Calculated properties

[DFT-PBEsol] ordered Mg0.2Zn0.8Se0.4Te0.6 in R3m, #160: mean electron effective mass = 0.10 m_e
[r2SCAN+U] CuBe2F6 in C2/c, #15: formation energy = -2.9 eV/atom
[r2SCAN+rVV10] monoclinic ScAl3N4(010)/tetragonal TiAl(101) (remark: an idealized interface; this method failed its lab check): inverse interface capacitance with relaxed ions = -0.6 m²/F, added equivalent oxide thickness with relaxed ions = -0.2 Å
[r2SCAN+U+rVV10] K3NaCr2Br9 in P-3m1: electron density of states mass = 0.59 m_e, effective density of conduction states at 300 K = 1.1e+19 per cm³, distance to the next conduction band of its spin = 0.19 eV, distance to the conduction bottom of the other spin = 2.34 eV, hole mass = 2.1 m_e, hole density of states mass = 3.7 m_e
[r2SCAN with HSE06 band edges] silver metaborate in Cc, #9, Si_B: transition level above valence band (+1/0) = 0.74 eV, transition level below conduction band (+1/0) = 2.04 eV, transition level above valence band (0/-1) = 1.19 eV, transition level below conduction band (0/-1) = 1.58 eV
[dielectric-dependent PBE0] GaAs–amorphous MgN0.1O0.86 interface (remark: a learned potential made the glass; this method failed its lab check): calculated insulator gap = 4.185 eV
[r2SCAN+rVV10] LaW2As5 in P-1: volume = 20 Å³/atom
[DFT-HSE06] HfPdCdAl in F-43m, #216: bulk modulus = 130 GPa
[DFT-r2SCAN] Tl4CdU3O12 in Im-3m, #229: nearest neighbours (U–O) = 1.96 Å, nearest neighbours (Cd–O) = 2.36 Å, nearest neighbours (Tl–O) = 3.05 Å
[r2SCAN+rVV10 and r2SCAN] actinium chloride in P63/m, #176: electron Frohlich coupling = 3.50, electron polaron binding = 104 meV, electron polaron mass = 1.8 m_e, mean longitudinal polar phonon = 28 meV
[r2SCAN+rVV10 shifted to the HSE06 gap] Rb3Tb2DyTe6 in C2/m, #12: refractive index at 589 nm (perpendicular to the ab plane) = 2.57, refractive index at 589 nm (along a) = 2.84, refractive index at 589 nm (along b) = 2.84
[DFT-r2SCAN] K2Na2CeO4 in C2/m, at 300 K: lattice thermal conductivity within one 100 nm grain (a) = 2.1 W/(m K), lattice thermal conductivity within one 100 nm grain (b) = 4.2 W/(m K), lattice thermal conductivity within one 100 nm grain (c) = 2.2 W/(m K)
[r2SCAN+rVV10] CdI2-type SiS2 in P-3m1, sheet, 3 layers: cleavage energy = 0.3 J/m2
[r2SCAN+U] K2TlCeBr6 in P21/c, #14: site moments (Ce) = 1.01 μB
[DFT-r2SCAN] BaAlBr6 in Fm-3m, #225: density of states within about 0.2 eV of the Fermi level = 1.349 states/eV per atom
[DFT-r2SCAN] Li2MnScSe4 in P2/m, #10: net magnetic moment = 0.5 μB/atom